Computed values

Calculations on rhombohedral LiPtF6 (R-3) with DFT (r2SCAN) yield a magnetic moment of 0.12 Bohr magnetons per atom.
With r2SCAN+U, we obtain for orthorhombic Sr4Ti4O11 (Amm2) a magnetic moment of 0.10 Bohr magnetons per atom.
Calculations on rhombohedral SrCa2Sc4O9 (R32) with DFT (r2SCAN) yield a magnetic moment of 0.00 Bohr magnetons per atom.
Calculations on rhombohedral MgMn2F6 (R-3) with r2SCAN+U yield a magnetic moment of 1.11 Bohr magnetons per atom.
With hybrid DFT (HSE06), we obtain for the (100) surface of YMn2GeSi (I4mm) (7.7 Å film) a magnetic moment of 1.42 Bohr magnetons per atom.
With DFT (r2SCAN), we obtain for orthorhombic NbW3Mo2 (Imma) a magnetic moment of 0.00 Bohr magnetons per atom.
Calculations on beta-RbMnCl3·2H2O with r2SCAN+U yield a magnetic moment of 0.00 Bohr magnetons per atom.
Calculations on monoclinic YFeC2 (Cc) with DFT (r2SCAN) yield a magnetic moment of 0.00 Bohr magnetons per atom.
With DFT (PBEsol), we obtain for Cd4Mn6TeS3Se6 (Pm) (spins ferromagnetic) a magnetic moment of 1.50 Bohr magnetons per atom.
Calculations on orthorhombic Mg3Ti2H (Cmcm) with DFT (r2SCAN) yield a magnetic moment of 0.00 Bohr magnetons per atom.
With DFT (PBEsol), we obtain for tetragonal Nd2InGa (P4/mmm) (in the La2InGa lattice) a magnetic moment of 1.86 Bohr magnetons per atom.
Calculations on triclinic K2Fe(SeO4)2·2H2O (P-1) with r2SCAN+U yield a magnetic moment of 0.00 Bohr magnetons per atom.
With DFT (r2SCAN), we obtain for Y2Fe12P7 (P-6) a magnetic moment of 0.00 Bohr magnetons per atom.
With DFT (r2SCAN), we obtain for monoclinic Ca4GeSe5 (P2_1/m) a magnetic moment of 0.00 Bohr magnetons per atom.
With DFT (r2SCAN), we obtain for cubic Hf2Co6C (Fm-3m) (FM spin arrangement) a magnetic moment of 0.22 Bohr magnetons per atom.
Calculations on triclinic KNiBr4 (P-1) with r2SCAN+U+rVV10 yield a magnetic moment of 0.17 Bohr magnetons per atom.